r2SCAN predicts that YMgPt2Si2 [P-3m1] has an energy above hull (E_hull) of 29 meV atom⁻¹, a cohesive energy Ec of 5.44 eV/atom, a N(EF) of 0.36 per eV per atom, a bare electronic specific heat coefficient γ of 5.04 mJ/(mol K²), a density ρ of 8.86 g/cm3 and a spin-orbit-corrected formation energy per atom of -1.007 eV/atom.
r2SCAN gives PdTiO4 [Cmmm] a vib. entropy (50 K) of 3.6 J/(mol K), a vib. entropy (100 K) of 18.0 J/(mol K), a vib. entropy (200 K) of 58.8 J/(mol K), a vib. entropy (298 K) of 97.2 J/(mol K), a vib. entropy (600 K) of 184.8 J/(mol K) and a vib. entropy (1000 K) of 257.4 J/(mol K).
r2SCAN gives SmMgIn [P-62m] a vib. entropy (50 K) of 16.2 J/(mol K), a vib. entropy (100 K) of 46.2 J/(mol K), a vib. entropy (200 K) of 89.4 J/(mol K), a vib. entropy (298 K) of 117.6 J/(mol K), a vib. entropy (600 K) of 168.9 J/(mol K) and a vib. entropy (1000 K) of 206.7 J/(mol K).
PBEsol+DMFT gives NiPt5Co2 [I4/mmm] a Sommerfeld coefficient γ of 170.96 mJ/(mol K²).
r2SCAN predicts that Pd2AgSe [Cmcm] has an energy above hull (E_hull) of 106 meV atom⁻¹, a cohesive energy Ec of 3.53 eV/atom, a N(EF) of 0.55 per eV per atom, a bare electronic specific heat coefficient γ of 5.20 mJ/(mol K²) and a density ρ of 9.63 g/cm3.
r2SCAN gives Ca2GaRhO6 [P2_1/c] an energy above hull (E_hull) of 37 meV atom⁻¹, a cohesive energy Ec of 5.07 eV/atom, a N(EF) of 0.35 per eV per atom, a bare electronic specific heat coefficient γ of 8.2 mJ/(mol K²) and a density ρ of 5.22 g/cm3.
PET-OMAD-S (machine-learned potential) gives GaAl4As2Bi3 [I-4m2] a lowest zone-center optical phonon frequency (negative if imaginary) of 36.91 1/cm, an average linear thermal expansion coefficient at 300 K of 4.176 ×10⁻⁶ K⁻¹, a Grüneisen constant γ at 300 K of 0.446, a Cp(300 K) of 231.6 J/(mol K) and a third-law entropy at 298.15 K of 374.6 J/(mol K).
r2SCAN+rVV10 predicts that BaSrRhGe [R3m] has an energy above hull (E_hull) of 66 meV atom⁻¹, a cohesive energy Ec of 4.06 eV/atom, a N(EF) of 1.00 per eV per atom, a bare electronic specific heat coefficient γ of 9.44 mJ/(mol K²) and a density ρ of 4.81 g/cm3.
r2SCAN+U gives PbVO3 [P4mm] a vib. entropy (50 K) of 12.0 J/(mol K), a vib. entropy (100 K) of 34.5 J/(mol K), a vib. entropy (200 K) of 79.5 J/(mol K), a vib. entropy (298 K) of 115.5 J/(mol K), a vib. entropy (600 K) of 192.0 J/(mol K) and a vib. entropy (1000 K) of 253.0 J/(mol K).
r2SCAN predicts that TaGeSb [P4/nmm] has an energy above hull (E_hull) of 16 meV atom⁻¹, a cohesive energy Ec of 5.00 eV/atom, a N(EF) of 0.29 per eV per atom, a bare electronic specific heat coefficient γ of 2.01 mJ/(mol K²), a density ρ of 10.9 g/cm3 and a spin-orbit-corrected formation energy per atom of -0.204 eV/atom.
PET-MAD, harmonic, on a structure that the potential relaxed and DFT didn't gives Ca4P2Se [I-42d] a MLIP ratio of the top to the bottom of the first phonon gap (1 if gapless) of 1, an EZP (ML potential) of 33.2 meV atom⁻¹ and a vibrational entropy at 298 K by a learned potential of 219.8 J/(mol K).
PBEsol+DMFT at 600 K with a fixed double counting gives Zr3Co3Ge2As [P-62m] (double counting: fixed, bands: pbesol, kelvin: 600) a relative DMFT spectral weight of the magnetic ions at the poorer gap edge (taken as 0 for no gap or a gap set by a wide band) of 0.00 % and an electronic heat capacity coefficient by DMFT of 46.8 mJ/(mol K²).
PBEsol+DMFT predicts that Y2RuZnC [P4/mmm] (-1% biaxial strain in the (100) plane) has a Sommerfeld coefficient γ of 3.180 mJ/(mol K²).
r2SCAN gives Sr3Pt3Cu [C2/m] an energy above hull (E_hull) of 45 meV atom⁻¹, a cohesive energy Ec of 4.49 eV/atom, a N(EF) of 0.27 per eV per atom, a bare electronic specific heat coefficient γ of 4.41 mJ/(mol K²), a density ρ of 8.72 g/cm3 and a spin-orbit-corrected formation energy per atom of -0.682 eV/atom.
harmonic phonons (r2SCAN+U, with PBEsol+U's Born charges) gives Li3CrF6 [Pna2_1] an ω_upper/ω_lower of the lowest-lying phonon gap (r2SCAN+U, 1 if none) of 1, a vibrational zero-point energy at the r2SCAN+U level of 60.8 meV atom⁻¹, a vibrational contribution to the entropy at T = 298 K from r2SCAN with a Hubbard U correction of 194 J/(mol K) and a CV at 298 K (harmonic, r²SCAN+U) of 200 J/(mol K).
r2SCAN predicts that VAg3Au12 [P4/mmm] has an energy above hull (E_hull) of 24 meV atom⁻¹, a cohesive energy Ec of 3.45 eV/atom, a N(EF) of 0.36 per eV per atom, a bare electronic specific heat coefficient γ of 13.4 mJ/(mol K²), a density ρ of 16.39 g/cm3 and a spin-orbit-corrected formation energy per atom of -0.058 eV/atom.